First-principles data

Bi2(SeO3)3 (P21/c) | HSE06 | computed electronic band gap 4.78 eV
Hf3Ta2WN6 (P3m1), +1.5% uniaxial strain along [11-20] | LDA | computed electronic band gap 0.00 eV